First-principles data

Zr₂Se (Pnnm, No. 58) was studied in r2SCAN, where its average Bader volume per Zr atom equals 18.7 Å3 and its average Bader volume per Se atom equals 23.4 Å3.
Ag2CdSnSeS3 (Cm) was studied in r²SCAN+rVV10, where its average Bader volume per Ag atom equals 22.5 Å3, its average Bader volume per Cd atom equals 20.9 Å3, its average Bader volume per Sn atom equals 19.4 Å3, its average Bader volume per Se atom equals 31.9 Å3 and its average Bader volume per S atom equals 27.4 Å3.
ZrCo₂GaAl₄ (I4/mmm, No. 139) was studied in r2SCAN, where its average Bader volume per Zr atom equals 15.6 Å3, its average Bader volume per Co atom equals 21.2 Å3, its average Bader volume per Ga atom equals 20.3 Å3 and its average Bader volume per Al atom equals 9.0 Å3.
NaCaAcBr₆ (P-31c, No. 163) was studied in r²SCAN+rVV10, where its average Bader volume per Na atom equals 10.2 Å3, its average Bader volume per Ca atom equals 13.6 Å3, its average Bader volume per Ac atom equals 25.6 Å3 and its average Bader volume per Br atom equals 43.0 Å3.